Computed values

At the r2SCAN+U level, Sr3Cr(BO3)3 (space group R-3) (remark: without LO-TO splitting) shows a highest optical phonon frequency at Γ of 1312 1/cm.
According to DFT (r2SCAN), V₂In (space group Cmcm, #63) (remark: doubtful: the cells may differ in a second way, such as a distortion that only some of them made, so their differences needn't come from the stated change) has a 589 nm reflectivity of 53.85 %, an optical constant n at 589 nm of 3.689, an optical constant n at 193 nm of 1.623 and an Im(ñ) at 193 nm of 2.410.
At the DFT (r2SCAN) level, Cu₂Mg₇O₉ (space group P1̄, #2) shows a 1D u_rms(Cu) at 298 K of 0.065 Å, a 1D u_rms(Mg) at 298 K of 0.066 Å and a 1D u_rms(O) at 298 K of 0.067 Å.
At the HISS+SOC level, La3Y3Zn3Al2Ga (space group Imm2) shows a density of electronic states g(E) within roughly 0.4 eV on either side of the Fermi level of 0.528 states/eV per atom and an enthalpy of mixing ΔH_mix from the F4̄3m end members LaYZnAl and LaYZnGa of -1.299 meV per atom.
At the SevenNet-0+D3(BJ) (machine-learned potential) level, ThOHBr (space group R3̄m, #166) shows a lowest zone-centre optic mode frequency (negative when imaginary) of 49.12 1/cm.
According to SevenNet-l3i5 (machine-learned potential), neutral interstitial Ba in Ba₃CaTe₄ (space group P2/c, #13) (32-atom supercell, referenced to the pure elements) has a ΔEf of -0.01 eV.
According to RPA@r2SCAN, COTe (space group R3m) has a formation energy per atom of -0.15 eV atom⁻¹.
At the r2SCAN with spin–orbit coupling level, CsBaMnS4 (space group P21/m) shows an orbital magnetic moment of manganese with spins along the b axis of -0.007 μ_B.
At the r2SCAN+rVV10 level, RbTlAgCl₆ (space group C2, #5) shows a formation energy per atom of -1.12 eV atom⁻¹.
According to r2SCAN+rVV10, RbTa2Se4 (space group C2/m) has an ωp of 1.07 eV, a r.m.s. Fermi speed of 2.05 ×10⁵ m/s, a product of electrical resistivity ρ and carrier mean free path λ of 104 ×10⁻¹⁶ Ω m², a minimum plasma energy ħω_p of 0.51 eV, a largest principal value of ωp of 1.63 eV and a figure of merit ρλ along the optimal transport axis of 54.8 ×10⁻¹⁶ Ω m².
At the r2SCAN+rVV10 level, C₃H₇NO (space group P1̄, #2) shows an average QTAIM charge of C of 0.71 e, an average QTAIM charge of H of 0.06 e, an average QTAIM charge of O of -1.26 e and an average QTAIM charge of N of -1.30 e.
At the hybrid DFT (HSE06) level, Zn₄SeS₃ (space group P4̄3m, #215) shows a calculated direct gap Eg^dir of 3.03 eV and a calculated SOC-corrected band gap of 2.98 eV.